Computed values

We ran HSE06 on S on Ge's site in diamond-cubic Ge (Fd-3m) and found that its total magnetic moment in charge state +2 is 0 μ_B, its total magnetic moment in charge state +1 is 1 μ_B and its total magnetic moment in charge state 0 is 0 μ_B.
When alpha-Sr2VO4 (+1% biaxial strain in the (001) plane) is calculated with r²SCAN, the net magnetization is 0.14 μ_B/atom.
When FeCo6Ga (P-6m2) is calculated with r²SCAN, the λ_dip (reflectance) is 610 nm and the reflectance at the dip minimum is 62 %.
When CsHgTe (Immm) is calculated with r2SCAN+rVV10, the Cs 5p PDOS per atom integrated over occupied states is 6.0, the occupied Cs 5p band center relative to the valence band maximum is -9.17 eV, the Hg 5d PDOS per atom integrated over occupied states is 10, the occupied Hg 5d band center relative to the valence band maximum is -7.21 eV, the Te 5s PDOS per atom integrated over occupied states is 1.9 and the occupied Te 5s band center relative to the valence band maximum is -10.84 eV.
When TlCuSbBr6 (C2) is calculated with r2SCAN+rVV10, the absolute local spin moment on Cu including SOC is 0.48 μ_B.
When amorphous SiN:H (46 at.% Si, 40 at.% N and 14 at.% H, 2.864 g/cc) is calculated with r2SCAN+rVV10 (remark: a learned potential made the glass; this method failed its lab check; its conductivities tend to be low), the κ at 300 K in the Allen-Feldman model is 1.13 W/mK and the thermal diffusivity at 300 K is 0.538 mm²/s.
When MgPd2Sn (Fm-3m) is calculated with r²SCAN, the dω/dP of the highest-frequency phonon is 3.8 cm-1/GPa, the Grüneisen parameter γi of the highest-wavenumber mode is 1.98, the minimum mode Grüneisen parameter for frequencies at or above 50 cm-1 is 1.98 and the K is 126 GPa.
When Ag2Cu(SeO3)2 (C2/m) is calculated with r2SCAN+U+rVV10, the zz component of the Se electric-field-gradient tensor in its principal axis system is -34.7 ×10²¹ V/m² and the quadrupole asymmetry parameter for selenium is 0.11.
When Cu3(AsO4)2 (P-1) is calculated with r²SCAN, the stiffness coefficient c44 is 40.7 GPa, the stiffness coefficient c55 is 43.6 GPa, the stiffness coefficient c66 is 66.5 GPa, the stiffness coefficient c14 is -12.4 GPa, the stiffness coefficient c15 is 44.7 GPa and the stiffness coefficient c16 is -26.3 GPa.
When electrons in Na2ZnSi2O6 (Fdd2) is calculated with HSE06 with spin–orbit coupling, the maximum power factor per unit relaxation time (PF/τ) at 300 K is 2.9 ×10¹⁰ W/(m K² s), the maximum power factor per unit relaxation time (PF/τ) at 600 K is 8.0 ×10¹⁰ W/(m K² s) and the maximum power factor per unit relaxation time (PF/τ) at 900 K is 15 ×10¹⁰ W/(m K² s).
We ran r2SCAN+rVV10 on ZrGe2F8 (C2/m) and found that its calculated Eg is 4.70 eV.
We ran r2SCAN+rVV10 on Ba4Te3Se (Pmmm) (at 600 K) and found that its wavenumber below which vibrational modes carry 50% of the heat current is 41 1/cm and its wavenumber below which vibrational modes carry 90% of the heat current is 78 1/cm.
When PtSeO4 (Cmcm) is calculated with PBEsol (remark: doubtful: the gap is so narrow that the bands may be crossed or inverted), the calculated Eg is 0.12 eV.
When SmEr3S6 (P21/m) is calculated with r²SCAN, the average electron effective mass is 0.71 m₀.
When Li3Tl2NiO6 (C2/m) is calculated with r2SCAN+U shifted to the HSE06 gap, the n(0) is 2.25, the electronic dielectric constant is 5.06, the index of refraction at 589 nm is 2.42, the Δn (long-wavelength limit) is 0.236, the birefringence at 589 nm is 0.241 and the direct absorption edge (α = 1 μm⁻¹) is 2.26 eV.
When ussingite (Na2AlSi3O8(OH)) is calculated with r²SCAN, the modulus of rigidity (G) is 34.6 GPa, the modulus of elasticity is 85.8 GPa, the Poisson's ratio (μ) is 0.24, the theoretical density is 2.53 g cm⁻³, the bulk modulus (K) is 53.5 GPa and the universal anisotropy index (5G_V/GR + KV/KR − 6) is 0.47. When it is measured, the density is 2.51 g/cm³ (ussingite).
We ran r²SCAN on delafossite YbAgO2 (at 300 K) and found that its lattice thermal conductivity along the a axis is 14 W/mK, its κph ∥ b is 14 W/mK and its κL,c is 16 W/mK.
We ran r2SCAN+rVV10 on Fm-3m ErAs(100) on F-43m ScAuSn(100) (remark: this method failed a lab check: work of separation) and found that its ideal work of separation (W_sep) is 1.25 J m⁻².
We ran Boltzmann equation in PET-MAD, on a structure that the potential relaxed and DFT didn't on Zn2Zr2B2TeO12 (C2) (temperature: 300) and found that its off-diagonal share of the lattice thermal conductivity at 300 K in an MLIP-based BTE calculation is 10.69 %, its fractional four-phonon scattering rate Γ4/Γ_tot of heat-carrying phonons at 300 K from the Boltzmann transport equation (BTE) using an ML interatomic potential is 5.9 %, its phonon mean-free-path at a normalised accumulated thermal conductivity of 0.5 at 300 K (Peierls–Boltzmann equation, ML interatomic potential) is 26.6 nm, its aa component of the lattice thermal conductivity tensor at 300 K (phonon Boltzmann equation, ML interatomic potential) is 4.31 W/mK, its bb component of the lattice thermal conductivity tensor at 300 K (BTE with MLIP force constants) is 4.17 W/mK and its κL along c at 300 K (MLIP-BTE) is 4.00 W/mK.
When Sn5GeSiC3 (Cm) is calculated with r²SCAN, the density of states N(E) averaged over approximately EF ± 0.4 eV is 0.086 states/eV per atom, the highest Γ-point phonon frequency of the simulation cell is 575.6 1/cm and the alloy formation enthalpy from the Imm2 parent compounds Sn5GeSi4 and Sn5GeC4 is 87.61 meV per atom.
When a (100)-oriented SrCuSF surface (P4/nmm) (17.5 Å film) is calculated with PBEsol, the surface energy σ is 0.66 J m⁻².
When Sr2PdPt4As3 (P-4m2) is calculated with r²SCAN, the unscreened plasma frequency is 3.93 eV, the r.m.s. Fermi speed is 5.11 ×10⁵ m/s, the bulk resistivity × electron mean free path is 16.7 ×10⁻¹⁶ Ω m², the minimum plasma energy ħω_p is 2.89 eV, the max. plasma freq. is 4.36 eV and the product of resistivity and electron mean free path along the most favourable axis is 13.9 ×10⁻¹⁶ Ω m².
When a (100)-oriented CuZnTe2 surface (I-42d) is calculated with r2SCAN+rVV10, the vacuum work function is 5.47 eV.
We ran r²SCAN on YbMnGe (Pnma) and found that its stiffness coefficient c44 is 64.4 GPa, its stiffness coefficient c55 is 43.9 GPa and its stiffness coefficient c66 is 57.9 GPa.
We ran rev-vdW-DF2 on CuAu2Ag6Sn3 (C2/m) (remark: doubtful: it includes the strain energy of another functional's geometry) and found that its formation energy is 0.08 eV atom⁻¹.
When ordered Si0.5Ge0.25Sn0.25 (Pmm2) (+1.5% biaxial strain in the (001) plane) is calculated with r²SCAN, the lattice parameter along the a axis is 4.121 Å, the lattice constant b is 4.142 Å, the unit-cell edge length c is 5.734 Å, the theoretical density is 4.199 g cm⁻³, the avg. NN distance rNN is 2.469 Å and the d_min(Ge–first shell) is 2.455 Å.
We ran PET-OMAD-S (machine-learned potential) on SrCaMg2Cu4 (P4/mmm) (-1% uniaxial strain along [100]) and found that its total energy per atom referenced to zero strain is 0.208 meV per atom and its uniaxial normal stress (compression negative) is -0.324 GPa.
When manganese perrhenate (MnRe2O8) (P-3m1) (+0.5% biaxial strain in the (0001) plane) is calculated with HSE06+BSE (remark: not the ground state), the Eb (lowest direct exciton) is 1.288 eV, the lowest bright exciton energy is 2.810 eV and the RI at 589 nm (incl. excitons) is 2.059.
We ran r2SCAN+rVV10 on TiW(110) [Fd-3m] [bcc (110)] on top of Ra(110) [Im-3m] and found that its ideal work of separation (W_sep) is 1.60 J m⁻², its shortest distance across the interface is 3.21 Å and its contact potential difference Φ(TiW) − Φ(Ra) is 2.30 eV.
When Y3Ag4Sn2Si2 (Immm) is calculated with r²SCAN, the Sn 5p PDOS per atom integrated over occupied states is 3.4, the centroid of the occupied Sn 5p PDOS (EF = 0) is -2.76 eV, the Si 3p PDOS per atom integrated over occupied states is 3.2 and the centroid of the occupied Si 3p PDOS (EF = 0) is -3.07 eV.
When Rb2PaUS6 (Fm-3m) is calculated with r2SCAN+rVV10, the K/G is 1.99, the longitudinal wave speed cL is 4.84 km s⁻¹, the shear wave velocity is 2.66 km s⁻¹, the Debye sound velocity vD is 2.96 km s⁻¹, the ΘD is 289 K and the κ_min is 0.61 W/mK.
When NbVMoO6 (C2/c) is calculated with r2SCAN+U, the convex hull distance ΔE_hull is 69 meV per atom and the theoretical density is 5.60 g cm⁻³.